When Mn2SiO6 (space group Pnnm) is calculated with LDA+U, the turn angle per unit length of the magnetic spiral by the generalized Bloch theorem (GBT) is 382 ° per nm.